Simulation summary

PtSnS [Pca21], (100) surface, 9.2 Å film by HSE12 => CBM depth below vacuum 4.3 eV
Hf2SnSe6, neutral selenium vacancy in a sheet, 36-atom cell by HSEsol => CBM depth below vacuum 5.3 eV
potassium peroxide (KO) [No. 64], (1 1 0) slab, 9.6 Å film by HSE06 => CBM depth below vacuum 0.7 eV
NpTeO5, sheet by HISS => CBM depth below vacuum 4.4 eV
K4Mo2O6S2·3H2O [C2/c], (10-1) surface, ending in half a plane of O over half a plane of H, half a plane of O, O, H, half a plane of H, MoO, H, half a plane of O and K, from the bulk band edges by HSE06 => CBM depth below vacuum 3.5 eV
tin disulfide (SnS2), free-standing 2D crystal by PBEsol+D3(BJ) => CBM depth below vacuum 5.2 eV
Ca3SiN3F [C2/c], (010) surface, ending in 2 Ca over 2 N, from the bulk band edges by HSE06 => CBM depth below vacuum -0.7 eV
(1 0 -1) Ga4NbO8 surface [No. 12], outermost layer O, subsurface Ga, O and Ga, from the bulk band edges by r2SCAN => CBM depth below vacuum 4.0 eV
(0 0 1) AgZn2AlTe4 surface [No. 121], outermost layer half a plane of Zn, subsurface 2 Te, from the bulk band edges by HSE06 => CBM depth below vacuum 3.4 eV
(10-10) Cd5ZnS2Se4 surface [No. 157], 18.9 Å film by PBEsol => CBM depth below vacuum 4.5 eV
(0 1 0) MnGa2F6 surface [No. 15], outermost layer 2 F, subsurface 2 F and 2 Ga, from the bulk band edges by r2SCAN+U => CBM depth below vacuum 2.9 eV
La3Gd5O12 [I212121], (011) surface, ending in GdO2 over LaGdO2, from the bulk band edges by HSE06 => CBM depth below vacuum 0.2 eV
SrTaF7 [P21/m], (010) surface, ending in F over F and SrTaF3, from the bulk band edges by HSE06 => CBM depth below vacuum 3.2 eV
potassium nitrite (KNO2) [No. 14], (0 1 0) slab, 14.3 Å film by HSE06 => CBM depth below vacuum 1.9 eV
(10-12) InMoO4 surface [No. 164], outermost layer O, subsurface O, from the bulk band edges by r2SCAN+U => CBM depth below vacuum 3.6 eV
(1 0 0) half-Heusler ThNiSn surface, outermost layer ThSn, subsurface Ni, from the bulk band edges by r2SCAN => CBM depth below vacuum 3.4 eV
molybdenum dinitride (MoN2) [No. 187], (10-10) slab, outermost layer 2 N, subsurface Mo, from the bulk band edges by r2SCAN => CBM depth below vacuum 4.0 eV
(1 -1 0) FeVO4·H2O surface [No. 2], outermost layer H (out of H2O), subsurface OH (out of H2O) and O, from the bulk band edges by r2SCAN+U => CBM depth below vacuum 4.8 eV
(1 0 0) LuVO3 surface [No. 62], outermost layer 2 O, subsurface Lu, from the bulk band edges by r2SCAN+U => CBM depth below vacuum 3.2 eV
(1 1 0) MnSc2S4 surface [No. 227], outermost layer half a plane of S, subsurface half a plane of Sc, half a plane of S and MnScS2, from the bulk band edges by HSE06 => CBM depth below vacuum 4.3 eV
(0 0 1) YCrO4F surface [No. 12], outermost layer O, subsurface Cr, from the bulk band edges by HSE06 => CBM depth below vacuum 5.7 eV
(0 0 1) CsAuSe2S surface [No. 15], 3.5 Å film by r2SCAN+D3(BJ)+SOC => CBM depth below vacuum 2.6 eV
(1 0 0) InGaS2 surface [No. 11], 12.7 Å film by PBEsol => CBM depth below vacuum 4.2 eV
(1 0 1) Sr5Ga6O14 surface [No. 14], outermost layer half a plane of O, subsurface half a plane of O and O, from the bulk band edges by r2SCAN => CBM depth below vacuum 2.3 eV
CdGeAsP [Cc], (110) surface, ending in half a plane of As over Cd and P, from the bulk band edges by HSE06 => CBM depth below vacuum 3.8 eV
(11-20) CsRbZn2P2 surface [No. 164], 6.1 Å film by PBEsol => CBM depth below vacuum 2.5 eV
(3 1 -1) KTlO surface [No. 12], outermost layer KTlO, subsurface KTlO, from the bulk band edges by HSE06 => CBM depth below vacuum 1.8 eV
Ca2MgMoO6 [P21/c], (010) surface, ending in O over O, from the bulk band edges by HSE06 => CBM depth below vacuum 4.0 eV
BaCrF4 [I4/mcm], (101) surface, ending in F over Cr, from the bulk band edges by r2SCAN+U => CBM depth below vacuum 2.1 eV
(1 1 2) Sr7GeN6 surface [No. 60], outermost layer 2 Sr (out of Sr3N), subsurface SrN (out of Sr3N) and Sr, from the bulk band edges by HSE06 => CBM depth below vacuum 0.1 eV
(0 0 1) monoclinic double perovskite Sr2ScNbO6 surface, outermost layer Sr2O2, subsurface 2 O, from the bulk band edges by HSE06 => CBM depth below vacuum 0.4 eV
ammonium beryllium phosphate (NH4BePO4) [No. 33], (0 1 0) slab, outermost layer H, subsurface O, H and N, from the bulk band edges by HSE06 => CBM depth below vacuum 0.4 eV